| formula | symmetry | system | functional | remark | result |
|---|---|---|---|---|---|
| Ca4Si2O7F2 | P2_1/c, no. 14 | Cl replacing O, Wyckoff 4e, x = 0.3, y = 0.54, z = 0.84 | hybrid DFT (HSE06) | - | transition level above valence band (+1/-1) 5.21 eV; transition level below conduction band (+1/-1) 1.24 eV |
| rock-salt calcia | - | Y replacing Ca | r2SCAN with HSE06 band edges | further charges may be stable | transition level above valence band (+1/0) 5.27 eV; transition level below conduction band (+1/0) 0.04 eV |
| InAuZr | F-43m, no. 216 | In vacancy | r2SCAN with HSE06 band edges | - | transition level above valence band (+2/+1) 0.21 eV; transition level below conduction band (+2/+1) 0.47 eV; transition level above valence band (+1/0) 0.39 eV; transition level below conduction band (+1/0) 0.29 eV; transition level above valence band (0/-1) 0.52 eV; transition level below conduction band (0/-1) 0.16 eV |
| magnesium imide | P6/m, no. 175 | Mg vacancy, Wyckoff position 6j (0.07, 0.43, 0) | r2SCAN with HSE06 band edges | - | transition level above valence band (+2/+1) 1.20 eV; transition level below conduction band (+2/+1) 2.31 eV |